Calculations on LuPrSe3 (Cmcm) with r2SCAN+rVV10 yield a formation energy from the elements of -2.18 eV per atom.
With r2SCAN meta-GGA, we obtain for MnP-type NiSi (Pnma) (at 300 K) a cubic force at classical thermal amplitudes (% of harmonic) of 17, a percentage contribution of four-phonon processes to the scattering of heat-carrying phonons of 3 and a tunnelling contribution as a percentage of thermal conductivity of 1.
With r2SCAN+rVV10 with HSE06 band edges, we obtain for a F dopant on a Se site (F_Se) in NbCu2KSe4 (Ama2) (4b position, fractional coordinates 0.25, 0.29, 0.49, optimal growth conditions for forming the defect) a defect formation energy with E_F halfway between the VBM and CBM of 1.61 eV.
With r2SCAN meta-GGA, we obtain for NdGa3B4O12 (R32) (remark: signs depend on the cell's orientation) a second-order non-linear optical coefficient d11 of 2.22 pm/V.
With r2SCAN meta-GGA, we obtain for Mn2CoRh (Immm) a net spin moment of 0.00 μ_B/atom.
Calculations on Pu3AlRb2O12 (R-3m) with r2SCAN shifted to the HSE06 gap yield a theoretical onset–gap separation (E_onset − E_gap) of 0.03 eV, a direct absorption edge (α = 10 μm⁻¹) of 2.42 eV, a linear absorption coefficient (direct transitions, 589 nm) of 0.00 per μm and an ideal solar cell efficiency η (thickness L = 0.5 μm, direct absorption) of 14.4 %.
With r2SCAN meta-GGA, we obtain for HgCu4Nd (F-43m) a shear modulus of 42 GPa and an E-modulus of 112 GPa.
With r2SCAN+rVV10, we obtain for Ge4P3 (R-3m) a volume-normalised absorption cross-section of a small spherical particle in water over 400–700 nm of 6.1 μm²/μm³ and a volume-normalised absorption cross-section of a small spherical particle in water over 700–1350 nm of 2.4 μm²/μm³.
With r2SCAN meta-GGA, we obtain for a (1-10)-oriented MoTa6PtLa8O32 surface (P1) a specific surface energy of 1.21 J/m².
Calculations on Pd4YSr2Ge3 (P-4m2) with r2SCAN meta-GGA yield a density of electronic states at ε_F of 0.44 per eV per atom.
Calculations on LaMg4Ir2 (P42/mnm) with r2SCAN meta-GGA yield a width of the hyperbolic frequency range of 0.00 eV and a mean ε2 over 800–2500 nm (interband only, no Drude term) of 41.
Calculations on SrCaTi2O6 (Cmcm) with r2SCAN meta-GGA yield an E_above_hull of 15 meV atom⁻¹, a cohesive energy E_c of 6.46 eV per atom and a density of 4.59 g cm⁻³.
With r2SCAN meta-GGA, we obtain for YbNbB2O6 (R-3) an unscreened Drude plasma energy of 0.67 eV, an energy of the lowest-lying plasmon of 0.73 eV, a width of the transparency window above the plasmon of 3.93 eV, a solar-weighted absorptance of an optically thick sample of 90 %, a T_lum (film thickness 10 nm) of 95 % and a mean ε2 over 800–2500 nm (interband only, no Drude term) of 1.0.
With r2SCAN+rVV10, we obtain for C9H12Cl2NO4P (P-1) a volume per atom of 10.3 Å3/atom.
With SevenNet-0 (machine-learned potential), we obtain for In2Mg2Ca3 (Immm) a bulk modulus of 32 GPa.
With r2SCAN meta-GGA, we obtain for BaZn2AgGa (I4mm) a volume per atom of 22.6 Å3/atom.